Formula; Symmetry; System; Method; Remark; ε(0); lab value
Mn2Fe(CN)6; P-31m; -; r2SCAN and HSE06; -; 6.7; -
SrMn(CO3)2; P-31c; -; r2SCAN+U, with HSE06's ε∞; -; 10.2; -
Gd6CoCl10; P-1; -; r2SCAN+rVV10 and HSE06; -; 8.6; -
Ruddlesden–Popper Ba3Zr2O7; -; -; r²SCAN; -; 38.1; -
BeZn4Te5; I-4; -; PBEsol; -; 10.9; -
AgGaSnTe4; I-4; -; r2SCAN and r2SCAN+rVV10; -; 13.0; -
Sr3Ge2As4; P21/c; -; r2SCAN and r2SCAN+rVV10; -; 15.9; -
zinc-blende GaP; F-43m; -; r2SCAN0; -; 10.4; static permittivity = 11.1 (cubic)
Cs4CaMg3F12; R-3m; -; r²SCAN; -; 6.7; -
Sc2SrSnO6; R3; at the lattice parameters of Sc2CaSnO6; r²SCAN; -; 13.8; -
B7NAs6; R3; -; PBEsol; -; 10.4; -
CrTiVSe4; Cm; -; r2SCAN and PBEsol+U; -; 17.1; -
Li3MoO3F3; R3; -2% biaxial strain in the (0001) plane; r²SCAN; -; 9.0; -
SrY2Te4; P2/m; -; r2SCAN and r2SCAN+rVV10; -; 13.5; -
C6H3Li2N3O7; P21; -; r2SCAN and r2SCAN+rVV10; -; 5.0; -
CsMnF4·2H2O; C2/c; -; r2SCAN+U and HSE06; -; 5.0; -
Cs2MgH4; I4/mmm; +1.2% equibiaxial strain in (100); PBEsol; -; 8.9; -
Bi3O4I; P4/mmm; -; LDA; -; 33.8; -
ordered LaGa1.5Al0.5N3; P1; -; r²SCAN; -; 19.1; -
BaSeI; Immm; -; r²SCAN; -; 7.0; -
LaInSe3; P2_1/m; -; PBEsol; doubtful; 20.4; -
PbIBr; Pnma; -; r2SCAN and r2SCAN+rVV10; -; 38.3; -
Y4SiGe3O14; Pm; -; r²SCAN; -; 9.8; -
Ba3(BO3)As; P6_3/mmc; -; r²SCAN; -; 14.2; -